DFT results

| crystal | symmetry | method | result |
|---|---|---|---|
| monoclinic Sr5Sn4 | C2/m | r2SCAN | DOS(E_F) 0.27 per eV per atom |
| tetragonal Mg2Ag2Sn | P4/mbm | r2SCAN | free-carrier plasma energy without interband screening 6.56 eV; smallest principal value of unscreened ħω_p 6.16 eV; lowest plasmon energy 9.45 eV; localised surface plasmon Q factor (−ε_1/ε_2) for 633 nm light 1.7; total solar absorptance of an opaque surface 18 %; T_vis of a 10 nm film 21 % |